DFT results

r2SCAN+rVV10 predicts that monoclinic Na<sub>2</sub>CoSiO<sub>4</sub> has a cell volume V of 198.1 Å³ and a number of atoms in the cell of 16.

SevenNet-l3i5 (machine-learned potential) predicts that HfTiO4 in P-4m2 has a cell volume V of 64.03 Å³ and a number of atoms in the cell of 6.

r2SCAN+rVV10 gives triclinic C<sub>8</sub>H<sub>20</sub>AgBiI<sub>5</sub>N in P-1, #2 a cell volume V of 1007 Å³ and a number of formula units Z of 2.

r2SCAN+rVV10 predicts that orthorhombic Rb<sub>2</sub>BaInSb<sub>2</sub> in Pmc2<sub>1</sub>, #26 has a cell volume V (12 atoms) of 468.5 Å³ and a volume per atom of 39.04 Å³.

DFT (PBE) predicts that tetragonal LiScZn<sub>2</sub>O<sub>4</sub> in P4/mmm, #123 has a cell volume V (Z = 1) of 89.93 Å³.

HSE06 hybrid DFT predicts that monoclinic SrLaO<sub>4</sub> in Cm, #8 has a cell volume V (12 atoms) of 200.1 Å³ and a volume per atom of 16.67 Å³.

r2SCAN+U gives Ba2 Fe3 Nd1 O9 in P-3c1 a cell volume V of 364.8 Å³, a number of atoms in the cell of 30 and a volume per atom of 12.16 Å³.

r2SCAN+rVV10 gives RbKTcBr6 in P-31c a cell volume V of 652.0 Å³ and a number of atoms in the cell of 18.

DFT (PBEsol) gives tetragonal SrMnN<sub>2</sub> in I-42d, #122 a cell volume V of 213.4 Å³, a number of formula units Z of 4 and a volume per atom of 13.34 Å³.

PBE+D3(BJ) gives monoclinic BiSbTe<sub>3</sub> in Cm, #8 a cell volume V (Z = 4) of 635.2 Å³.

DFT-LDA predicts that tetragonal LiBaOH in P4/nmm, #129 has a cell volume V of 108.9 Å³ and a number of atoms in the cell of 8.

DFT (PBEsol) gives AgCl2Cs2F4In in I4/mmm, tetragonal a cell volume V (Z = 2) of 451.5 Å³ and a volume per atom of 22.57 Å³.

r2SCAN+D4 gives monoclinic Ti<sub>2</sub>NbSbTe<sub>5</sub> in Cm, #8 a cell volume V of 482.9 Å³ and a number of atoms in the cell of 18.

DFT (PBEsol) predicts that monoclinic HgPb<sub>2</sub>Br<sub>4</sub> in C2/m, #12 has a cell volume V of 513.1 Å³ and a number of formula units Z of 2.

r2SCAN+U predicts that monoclinic Mn<sub>4</sub>TiO<sub>8</sub> in C2/m, #12 has a cell volume V of 281.1 Å³ and a number of formula units Z of 2.

vdW-DF3-opt1 gives hexagonal CsMgCl<sub>3</sub> a cell volume V of 268.4 Å³ and a number of formula units Z of 2.

r2SCAN meta-GGA predicts that monoclinic NbAl in P2<sub>1</sub>/m, #11 has a cell volume V of 66.88 Å³ and a number of atoms in the cell of 4.

r2SCAN meta-GGA predicts that cubic TaPt<sub>3</sub> in Pm-3m, #221 has a cell volume V of 62.60 Å³ and a number of formula units Z of 1.

PBE+D3(BJ) gives orthorhombic Zn<sub>3</sub>O<sub>2</sub>S in Imm2, #44 a cell volume V of 171.4 Å³ and a number of atoms in the cell of 12.

r2SCAN meta-GGA gives hexagonal RuNb<sub>4</sub>S<sub>8</sub> in P6<sub>3</sub>/mmc, #194 a cell volume V of 461.5 Å³, a number of formula units Z of 2 and a volume per atom of 17.75 Å³.

r2SCAN meta-GGA predicts that tetragonal FrPbSn in P4/nmm, #129 has a cell volume V (Z = 2) of 260.5 Å³.

r2SCAN+SOC gives cubic NaTaO<sub>3</sub> a cell volume V (5 atoms) of 61.30 Å³.

DFT (PBEsol) gives Ta2RuPt in I4/mmm a cell volume V of 125.4 Å³ and a number of atoms in the cell of 8.

DFT (PBE) gives orthorhombic HfFeSi in Pnma, #62 a cell volume V of 175.0 Å³, a number of atoms in the cell of 12 and a volume per atom of 14.58 Å³.

DFT (PBEsol) gives tetragonal Ir<sub>3</sub>Si in I4/mcm, #140 a cell volume V (Z = 4) of 217.3 Å³.

r2SCAN meta-GGA predicts that tetragonal AuGaSnS<sub>4</sub> in I-4, #82 has a cell volume V (14 atoms) of 332.2 Å³ and a volume per atom of 23.73 Å³.

r2SCAN meta-GGA gives orthorhombic Sc<sub>4</sub>BiSbN in Cmcm, #63 a cell volume V (Z = 4) of 576.0 Å³.

r2SCAN meta-GGA predicts that SrPd3O4 in Pm-3n has a cell volume V of 199.7 Å³, a number of formula units Z of 2 and a volume per atom of 12.48 Å³.

r2SCAN+U+rVV10 gives Fe2HBr6 in P-1 a cell volume V of 513.2 Å³, a number of formula units Z of 2 and a volume per atom of 28.51 Å³.

PET-MAD-S 1.6 (machine-learned potential) predicts that rhombohedral In<sub>3</sub>ScO<sub>6</sub> in R3, #146 has a cell volume V (hexagonal axes, Z = 3) of 374.3 Å³ and a volume per atom of 12.48 Å³.

HSE06 hybrid DFT predicts that IrGe in F-43m has a cell volume V of 163.9 Å³, a number of atoms in the cell of 8 and a volume per atom of 20.49 Å³.

r2SCAN meta-GGA predicts that hexagonal Rb<sub>2</sub>PaTaSe<sub>6</sub> in P6<sub>3</sub>mc, #186 has a cell volume V of 633.4 Å³, a number of formula units Z of 2 and a volume per atom of 31.67 Å³.